Q: What does PBEsol give for tetragonal Fe$_4$CoPdAu$_2$ [I4/mmm] (same cell size and shape as Fe$_4$CoPdNi$_2$)?
A: The electronic density of states near the Fermi level (within about 0.2 eV) is 0.612 states/eV per atom, the spin polarization ratio near the Fermi energy is -39.88 % and the maximum site-projected spin moment is 2.511 Bohr magnetons.

Task: estimate the HSE06 result for monoclinic BaSr$_2$Mg$_2$O$_5$ [C2/m].
Answer: CBM effective mass 0.59 m_e

Q: What does r2SCAN give for Ti2CuAl2 [R3m]?
A: The electronic density of states near the Fermi level (within about 0.2 eV) is 0.670 states/eV per atom.

Task: estimate the r2SCAN result for the (100) surface plane of orthorhombic SrMg$_2$Pt [Cmcm] (top layer SrMg$_2$Pt, then SrMg$_2$Pt).
Answer: surface energy 0.86 J/m^2